Computed values

Ag1 Ga1 Te4 Zn2 (I-42m, No. 121)
functional: r2SCAN+rVV10 shifted to the HSE06 gap
refractive index for 589 nm light polarised normal to the c axis: 3.34
c-axis refractive index at 589 nm: 3.32

Ba8 I1 Sb5 (I-4, No. 82)
functional: r2SCAN+rVV10 shifted to the HSE06 gap
refractive index for 589 nm light polarised normal to the c axis: 4.30
c-axis refractive index at 589 nm: 4.25

Cs1 Gd1 Mn1 S3 (Cmcm, No. 63)
functional: r2SCAN+rVV10 shifted to the HSE06 gap
refractive index at 589 nm for light polarized along a: 2.32
index of refraction along b at a wavelength of 589 nm: 2.13
c-axis refractive index at 589 nm: 2.35

Be1 O3 Rb1 Sc1 (P21/m, No. 11)
functional: r2SCAN shifted to the HSE06 gap
refractive index at 589 nm in a direction 24° from the a axis: 1.71
refractive index at 589 nm at 46° to the c axis: 1.79
index of refraction along b at a wavelength of 589 nm: 1.80

C10H11BrO2 (P21, No. 4)
functional: r2SCAN+rVV10 shifted to the HSE06 gap
index of refraction along b at a wavelength of 589 nm: 1.65
refractive index at 589 nm in a direction 24° from the a axis: 1.74
refractive index at 589 nm at 27° to the c axis: 1.93

Be1 Si1 Te4 Tl2 (I-42m, No. 121)
functional: r2SCAN+rVV10 shifted to the HSE06 gap
refractive index for 589 nm light polarised normal to the c axis: 3.91
c-axis refractive index at 589 nm: 4.30

CaMg14VO16 (Pmmm)
functional: r2SCAN+U shifted to the HSE06 gap
refractive index at 589 nm for light polarized along a: 1.78
index of refraction along b at a wavelength of 589 nm: 1.76
c-axis refractive index at 589 nm: 1.78

Bi1 Li1 O4 Pb2 (Pmmn, No. 59)
functional: r2SCAN+rVV10 shifted to the HSE06 gap
refractive index at 589 nm for light polarized along a: 2.36
index of refraction along b at a wavelength of 589 nm: 2.34
c-axis refractive index at 589 nm: 2.31

Cs2AgBi (Cmcm)
functional: r2SCAN+rVV10 shifted to the HSE06 gap
refractive index at 589 nm for light polarized along a: 3.11
index of refraction along b at a wavelength of 589 nm: 4.61
c-axis refractive index at 589 nm: 4.25

Cs1 O6 Se2 Tl3 (P-3, No. 147)
functional: r2SCAN shifted to the HSE06 gap+SOC
refractive index for 589 nm light polarised normal to the c axis: 2.12
c-axis refractive index at 589 nm: 2.06

Ag1 Br6 In1 Rb2 (P21/c, No. 14)
functional: r2SCAN+rVV10 shifted to the HSE06 gap
refractive index at 589 nm in a direction 5° from the a axis: 2.10
index of refraction along b at a wavelength of 589 nm: 2.10
refractive index at 589 nm nearly normal to the ab plane: 2.12

Cu1 F9 Ni2 Rb3 (C2/m, No. 12)
functional: r2SCAN+U shifted to the HSE06 gap
refractive index at 589 nm in a direction 35° from the a axis: 1.51
index of refraction along b at a wavelength of 589 nm: 1.55
refractive index at 589 nm at 38° to the c axis: 1.55

K1 S4 Sc2 Tl1 (P-6m2, No. 187)
functional: r2SCAN shifted to the HSE06 gap
refractive index for 589 nm light polarised normal to the c axis: 2.66
c-axis refractive index at 589 nm: 2.64

Cu1 F4 Ni1 (Cmmm, No. 65)
functional: r2SCAN+U shifted to the HSE06 gap
refractive index at 589 nm for light polarized along a: 1.59
index of refraction along b at a wavelength of 589 nm: 1.55
c-axis refractive index at 589 nm: 1.57

Au1 Br4 Cu1 (C2/c, No. 15)
functional: r2SCAN+rVV10 shifted to the HSE06 gap
refractive index at 589 nm in a direction 24° from the a axis: 0.94
index of refraction along b at a wavelength of 589 nm: 1.87
refractive index at 589 nm at 44° to the c axis: 2.13

C18H26N4O12Zn (P-1)
functional: r2SCAN+rVV10 shifted to the HSE06 gap
refractive index at 589 nm in a direction 37° from the b axis: 1.58
refractive index at 589 nm in a direction 56° from the b axis: 1.76
refractive index at 589 nm in a direction 46° from the a axis: 1.81

C12H8FeN2 (P21/m)
functional: r2SCAN+rVV10 shifted to the HSE06 gap
index of refraction along b at a wavelength of 589 nm: 1.81
refractive index at 589 nm at 56° to the c axis: 1.84
refractive index at 589 nm in a direction 34° from the a axis: 1.95

At2 Se1 Sr2 (P-3m1, No. 164)
functional: r2SCAN shifted to the HSE06 gap+SOC
refractive index for 589 nm light polarised normal to the c axis: 2.26
c-axis refractive index at 589 nm: 2.27

Ca1 Cl12 Mg5 (C2/m, No. 12)
functional: r2SCAN+rVV10 shifted to the HSE06 gap
n(589 nm, E ⊥ ab): 1.71
index of refraction along b at a wavelength of 589 nm: 1.74
refractive index at 589 nm for light polarized along a: 1.74

RbTl2ScF6 (P21/c)
functional: r2SCAN shifted to the HSE06 gap
index of refraction along b at a wavelength of 589 nm: 1.68
refractive index at 589 nm at 18° to the c axis: 1.69
refractive index at 589 nm in a direction 16° from the a axis: 1.70

C22H13IO2 (P-1)
functional: r2SCAN+rVV10 shifted to the HSE06 gap
refractive index at 589 nm in a direction 14° from the b axis: 1.81
refractive index at 589 nm in a direction 16° from the a axis: 1.91
refractive index at 589 nm at 7° to the c axis: 2.07

CaSn3Cl8 (R-3m)
functional: r2SCAN+rVV10 shifted to the HSE06 gap
refractive index for 589 nm light polarised normal to the c axis: 2.16
c-axis refractive index at 589 nm: 2.03

C30H38O6 (P-1, No. 2)
functional: r2SCAN+rVV10 shifted to the HSE06 gap
refractive index at 589 nm in a direction 57° from the a axis: 1.54
refractive index at 589 nm in a direction 33° from the a axis: 1.79
refractive index at 589 nm in a direction 25° from the b axis: 2.37

ReHCl6 (P-1)
functional: r2SCAN+rVV10 shifted to the HSE06 gap
refractive index at 589 nm in a direction 41° from the a axis: 1.97
refractive index at 589 nm in a direction 22° from the b axis: 2.49
refractive index at 589 nm at 11° to the c axis: 2.94